| compound | symmetry | method | remark | result |
|---|---|---|---|---|
| Co4Sc3As4 | Immm | r2SCAN meta-GGA | - | magnetic moment 0.00 μB/formula unit |
| V2ZrLi3S6 | C2/m | r2SCAN meta-GGA | - | magnetic moment 0.00 μB per formula unit |
| barium gadolinium niobate double perovskite | I4/m | r2SCAN meta-GGA | - | total magnetic moment per formula unit 7.0 μB |
| Ba2O(SO4) | C2/m | r2SCAN meta-GGA | - | net moment per formula unit 0.00 μB |
| ZnCoLa3 | C2/m | r2SCAN+rVV10 | - | net magnetic moment per formula unit 0.00 μB |
| MoIn2O6 | P321 | r2SCAN meta-GGA | - | magnetic moment per formula unit 0.00 μB |
| AgPt2Pd2Eu | Imm2 | vdW-DF-cx+U | another spin order may be lower | total magnetic moment 6.95 μB/formula unit |
| Pb2Mg5Se7 | C2/m | r2SCAN+rVV10 | - | total spin moment per formula unit 0.00 μB |
| GaInO3 II | - | HSE06 hybrid DFT | - | magnetic moment 0.00 μB per formula unit |
| Ni4MgCe | F-43m | r2SCAN meta-GGA | - | total spin moment 0.00 μB/formula unit |
| FeAgK2F6 | Fm-3m | r2SCAN meta-GGA | not the ground state | total spin moment 5.0 μB per formula unit |
| CuRhLa4 | P21/m | r2SCAN meta-GGA | - | total spin moment 0.00 μB/formula unit |
| CoK2As2 | Cmcm | r2SCAN+rVV10 | - | total spin moment 0.00 μB/formula unit |
| Zr16Au17In15 | I-43m | r2SCAN meta-GGA | - | total spin moment per formula unit 0.00 μB |
| Ni3W3SiP2 | P-62m | r2SCAN meta-GGA | - | net moment 0.00 μB per formula unit |
| PdCo3Te4 | P-42m | r2SCAN+rVV10 | - | net moment 0.00 μB/formula unit |
| SnCoFeMn | F-43m | GGA-PBE | another spin order may be lower | magnetic moment 4.10 μB per formula unit |
| NiAs-type BiRh | - | r2SCAN+rVV10 | - | magnetic moment per formula unit 0.00 μB |
| GaZrHf2N | Cmcm | r2SCAN+rVV10 | - | net moment 0.00 μB/formula unit |
| Pt6FeMn | P4/mmm | DFT-LDA | - | magnetic moment 8.67 μB/formula unit |
| Mn2CdTl3Cl9 | P-3m1 | r2SCAN+U+rVV10 | - | magnetic moment per formula unit 0.00 μB |
| Pd14AgAu | Amm2 | r2SCAN meta-GGA | - | net magnetic moment 4.95 μB per formula unit |
| RuCu2BiO6 | C2/c | r2SCAN meta-GGA | - | net magnetic moment 1.0 μB per formula unit |
| Cu5Rh3O8 | R-3m | r2SCAN meta-GGA | the magnetic order is undecided | magnetic moment per formula unit 1.99 μB |